formula  space group  method  nearest neighbours (V–I) [Å]  nearest neighbours (Fr–I) [Å]
FrVI₃  P6₃/mmc  r2SCAN+U+rVV10  2.86  4.08